Calculated properties

Ba₂Ca₂OSb₂ [No. 139], at 300 K
functional: r2SCAN+rVV10
lattice thermal conductivity (a): 4.2 W/(m K)
lattice thermal conductivity (b): 4.2 W/(m K)
lattice thermal conductivity (c): 1.7 W/(m K)

hexagonal CdS, P-on-S substitution (P_S), in the growth that favours it most
functional: r2SCAN+rVV10 with HSE06 band edges
remark: further charges may be stable
formation energy with Fermi level in mid gap: 1.16 eV

GaNaTe₂ [No. 122], Ge-on-Ga substitution (Ge_Ga), 1 in 8
functional: PET-OMat-S (machine-learned potential)
substitution energy: 1.20 eV

La₂Pt₄ScZn₃ [No. 115]
functional: r²SCAN
interband ε2 (0.5 eV): 85
interband ε2 (0.75 eV): 54
interband ε2 (1 eV): 39
interband ε2 (1.25 eV): 32
interband ε2 (1.5 eV): 20
interband ε2 (2 eV): 13

Co₇Ni₂ [No. 162]
functional: r²SCAN
elastic constant (C11): 388 GPa
elastic constant (C12): 155 GPa
elastic constant (C13): 112 GPa
elastic constant (C33): 420 GPa
elastic constant (C44): 85.2 GPa
elastic constant (C15): 45.7 GPa

In₂O₃Ti [No. 62]
functional: r2SCAN+U
formation energy: -2.07 eV/atom

ordered ZnSnS₁.₅Se₀.₅ [No. 8]
functional: SevenNet-l3i5 (machine-learned potential)
remark: doubtful: it relaxed to a cell whose proportions differ from the given one's by over 8%
lowest optical phonon at the zone centre (negative if imaginary): 28.62 cm⁻¹

C₁₇H₁₇N₃OS [No. 2]
functional: r2SCAN+rVV10 shifted to the HSE06 gap
calculated onset above band gap: 0.04 eV
onset of direct absorption at 10 per μm: 3.05 eV
direct absorption at 589 nm: 0.00 per μm
efficiency of an ideal solar cell 0.5 μm thick by direct absorption: 3.2 %

AlFe₂Mo (100) [No. 225], terminated by half a layer of Fe over MoAl
functional: r²SCAN
tensile surface stress averaged over directions: 2.9 N/m

BaO₈P₂Si [No. 12], at 600 K
functional: r²SCAN
frequency below which heat is carried (50%): 162 cm-1
frequency below which heat is carried (90%): 539 cm-1

CdH₆IrNa [No. 216]
functional: r²SCAN
bulk over shear modulus: 2.02
longitudinal sound speed: 3.90 km/s
transverse sound speed: 2.13 km/s
mean sound speed: 2.37 km/s
Debye temperature: 336 K
minimum lattice thermal conductivity: 1.0 W/(m K)

C18H24N2O10S2 [P-1]
functional: r2SCAN+rVV10
quadrupole coupling size (S): 1.13 MHz
highest NQR line (S): 0.600 MHz

IrKO₆Rb₂ [No. 225]
functional: HSE06
calculated band gap: 1.45 eV

CuHfS₃Tl [No. 63]
functional: r²SCAN
rms displacement along one axis at 0 K (Tl): 0.049 Å
rms displacement along one axis at 0 K (Cu): 0.051 Å
rms displacement along one axis at 0 K (Hf): 0.034 Å
rms displacement along one axis at 0 K (S): 0.050 Å

La₂LiO₆V [No. 2]
functional: r²SCAN
elastic constant (C44): 35.9 GPa
elastic constant (C55): 34.1 GPa
elastic constant (C66): 42.5 GPa
elastic constant (C14): -2.2 GPa
elastic constant (C15): 11.8 GPa
elastic constant (C16): 11.7 GPa

Ga₄Pd₂RuY [No. 166]
functional: r²SCAN
elastic constant (C11): 227 GPa
elastic constant (C12): 109 GPa
elastic constant (C13): 73.5 GPa
elastic constant (C33): 140 GPa
elastic constant (C44): 54.8 GPa
elastic constant (C14): -29.9 GPa

RhV₁₁ [No. 71]
functional: r²SCAN
resistivity times mean free path along worst axis: 8.03 ×10⁻¹⁶ Ω m²

AgFeGe₂O₆ [No. 15], temperature: 300
functional: r2SCAN+U
share of the heat-carrying phonons' scattering that is by four-phonon collisions at 300 K by the Boltzmann equation in r2SCAN+U: 21.9 %
free path beyond which half of the heat is carried at 300 K by the Boltzmann equation in r2SCAN+U: 7.2 nm

Ba2Bi2O7 [Imma], at 600 K
functional: r²SCAN
lattice thermal conductivity: 1.6 W/(m K)
isotopically pure lattice thermal conductivity: 1.6 W/(m K)
lattice thermal conductivity in 100 nm grains: 1.4 W/(m K)
lattice thermal diffusivity: 0.67 mm²/s
isochoric heat capacity: 2.40 MJ/(m³ K)
heat capacity weighted anharmonic linewidth percent of frequency: 7.1

Pd5AgAu2 [Pbam]
functional: r²SCAN
absorption of a small sphere in water (400 to 700 nm): 20 μm²/μm³
absorption of a small sphere in water (700 to 1350 nm): 4.5 μm²/μm³

La₃Pd₄Zn₄ [No. 71]
functional: r²SCAN
wavelength (dip in reflectance): 450 nm
reflectance (dip in reflectance): 44 %

C₁₃H₁₁BrO₂ [No. 4]
functional: r2SCAN+rVV10
mean Bader charge (C): 0.14 e
mean Bader charge (H): 0.05 e
mean Bader charge (O): -1.18 e
mean Bader charge (Br): -0.11 e

Ba₂N₃P [No. 63]
functional: r²SCAN
electron density of states mass: 0.93 m_e
effective density of conduction states at 300 K: 2.2e+19 per cm³
distance to the next conduction band: 0.01 eV
hole mass: 1.3 m_e
hole density of states mass: 3.2 m_e
effective density of valence states at 300 K: 1.4e+20 per cm³

Ca₂O₆TaW [No. 146]
functional: HSE06
calculated least direct gap: 2.07 eV